First-principles data

With r2SCAN+rVV10, we obtain for TaS3 [P21/m] a conventional cell volume (Z = 2) of 144.3 Å³ and a volume per atom of 18.04 Å³.

With PET-OMat-S (machine-learned potential), we obtain for VMo2GeSi5 [I4mm] a unit cell volume (Z = 2) of 245.3 Å³.

With r2SCAN+rVV10, we obtain for C13H9BF2N2S [Cc] a unit cell volume (Z = 4) of 1148 Å³ and a volume per atom of 10.25 Å³.

With LDA, we obtain for MgNiP [P4/nmm] a cell volume (Z = 2) of 82.10 Å³.

Calculations on Mn6Cu3Ga [P4mm] with r2SCAN yield a unit-cell volume of 135.4 Å³ and a number of atoms in the cell of 10.

Calculations on Cr2PdTe6 [P-31m] with rev-vdW-DF2 yield a conventional cell volume (Z = 1) of 227.0 Å³.

Calculations on CuPt-ordered InAlP2 [R3m] with PBE yield a volume of the conventional unit cell (hexagonal axes, 12 atoms) of 282.2 Å³.

Calculations on Li2FeO2 [P-3m1] with PET-OMat-S (machine-learned potential) yield a conventional cell volume (Z = 1) of 45.51 Å³.

Calculations on PBrCl8 [Imm2] with r2SCAN+D4 yield a unit-cell volume (20 atoms) of 654.8 Å³.

With HSE06, we obtain for Ge4SeTe3 [Cm] a unit-cell volume of 424.6 Å³, a number of formula units Z of 2 and a volume per atom of 26.54 Å³.

Calculations on HgZnTe2 [P3m1] with LDA yield a unit cell volume of 367.2 Å³ and a number of formula units Z of 3.

With r2SCAN+rVV10, we obtain for MgCu2-type BaPt2 a unit cell volume (Z = 8) of 501.4 Å³ and a volume per atom of 20.89 Å³.

Calculations on Mo2Co [I4/mcm] with PBEsol yield a unit cell volume of 163.4 Å³ and a number of formula units Z of 4.

Calculations on Na5CN2 [R-3m] with r2SCAN yield a volume of the unit cell (hexagonal axes) of 574.1 Å³ and a number of atoms in the cell of 24.

With vdW-DF3-opt2, we obtain for BaCu [P6_3/mmc] a conventional cell volume of 273.1 Å³ and a number of atoms in the cell of 8.

Calculations on B4N2PAs [P3m1] with PBEsol yield a unit cell volume (8 atoms) of 73.25 Å³.

Calculations on Mg2YSnN [P4/mmm] with r2SCAN yield a conventional cell volume of 92.45 Å³ and a number of formula units Z of 1.

Calculations on rutile SnO2 with LDA yield a unit cell volume (Z = 2) of 71.97 Å³ and a volume per atom of 11.99 Å³.

With r2SCAN+U, we obtain for Co2F5 [C2/c] a conventional cell volume (Z = 4) of 335.4 Å³.

Calculations on ZrS2 [R-3m] with vdW-DF yield a unit cell volume (hexagonal axes) of 226.5 Å³ and a number of formula units Z of 3.

With vdW-DF3-opt2, we obtain for PdSe [P63mc] a unit cell volume (4 atoms) of 87.46 Å³.

Calculations on BiSbSe3 [Cm] with PBE+D3(BJ) yield a unit cell volume (Z = 4) of 533.9 Å³ and a volume per atom of 26.69 Å³.

Calculations on NiSi [Fm-3m] with RPBE yield a unit cell volume (Z = 4) of 110.1 Å³.

Calculations on CaHg3F8 [Pm-3m] with LDA yield a conventional cell volume of 160.7 Å³, a number of atoms in the cell of 12 and a volume per atom of 13.40 Å³.

Calculations on Ti2VTeSe4 [P-1] with r2SCAN+rVV10 yield a cell volume V (16 atoms) of 356.2 Å³ and a volume per atom of 22.26 Å³.

Calculations on hcp Ag [P63/mmc] with WC yield a unit cell volume (2 atoms) of 33.80 Å³.

With PET-OMat-S+D3(BJ) (machine-learned potential), we obtain for Ga2AlP3 [I-4m2] a volume of the conventional unit cell of 242.4 Å³ and a number of atoms in the cell of 12.

With PBEsol, we obtain for InGaAsSb [P3m1] a volume of the unit cell of 113.3 Å³ and a number of formula units Z of 1.

Calculations on Ti4Mo3Pt [Pmmm] with r2SCAN yield a conventional cell volume of 124.6 Å³ and a number of formula units Z of 1.

With r2SCAN, we obtain for corundum-type Ti2O3 [R-3c] a unit-cell volume (hexagonal axes) of 309.3 Å³, a number of atoms in the cell of 30 and a volume per atom of 10.31 Å³.

Calculations on K2Cu3Ni6O18 [Cmcm] with r2SCAN yield a conventional cell volume of 1602 Å³ and a number of atoms in the cell of 116.

With PBE+D3(BJ), we obtain for ε-InSe [P-6m2] a volume of the unit cell of 232.2 Å³ and a number of formula units Z of 4.